DFT results

MACE-MPA-0 (machine-learned potential) gives AlLaSe2 [Cm] an atomic volume of 25.5 Å³/atom.
DFT (r2SCAN) gives LaNaO6Te2 [C2/c] an atomic volume of 15.1 Å³/atom.
DFT (r2SCAN) gives O6TiTlV [P42nm] an atomic volume of 11.3 Å³/atom.
r²SCAN-L predicts that CsS3Si [P-1] has an atomic volume of 28.0 Å³/atom.
r²SCAN+rVV10 predicts that C13H17NO4 [P-1] has an atomic volume of 8.6 Å³/atom.
DFT (r2SCAN) predicts that Nb4TaC4 [I4/m] has an atomic volume of 12.3 Å³/atom.
DFT (r2SCAN) predicts that Mo3CrB4 [Imm2] has an atomic volume of 9.9 Å³/atom.
SevenNet-l3i5 (machine-learned potential) predicts that As3CsHg2Mg2 [Pmmm] has an atomic volume of 28.2 Å³/atom.